At the r²SCAN level, H at an interstitial site in Hf12Mo4N24Sc7Ti (space group #1) shows an Eb of one added H atom of -1.66 eV, a relaxation volume of one H interstitial of 4.0 Å³ and a ΔM_tot of the cell on adding one H atom of 0.00 Bohr magnetons.
At the r²SCAN level, H at an interstitial site in Cu2Ti3 (space group #139) shows an Eb of one added H atom of 0.79 eV, a relaxation volume of one H interstitial of 2.6 Å³ and a ΔM_tot of the cell on adding one H atom of 0.00 Bohr magnetons.
At the r²SCAN level, H at an interstitial site in C3Hf2V2 (space group #12) shows an Eb of one added H atom of 0.45 eV, a relaxation volume of one H interstitial of 1.3 Å³ and a ΔM_tot of the cell on adding one H atom of 0.00 Bohr magnetons.